Computed values

formula; space group; method; result
beta-As₂BaZn₂; I4/mmm, No. 139; r2SCAN meta-GGA; "volume of the unit cell 230.5 Å³; number of atoms in the cell 10"
AgCd₂Sc₃; P4/mmm, No. 123; DFT (PBEsol); "volume of the unit cell (Z = 1) 123.3 Å³; volume per atom 20.55 Å³"